Calculations on GeRuSe4 (space group Cmmm) with DFT-PBE yield a conventional cell volume (Z = 2) of 270.9 Å³.